Computed values

rhombohedral BaCo12B6 (R-3m), compare: mixture; RPBE; V_RPBE 10.61 Å3/atom; ΔEf (RPBE) -0.209 eV/atom; largest atomic magnetic moment calculated with the RPBE functional 1.02 Bohr magnetons
orthorhombic La3Ni3SbAs2 (Cmcm); PBE; heat of formation -1.00 eV/atom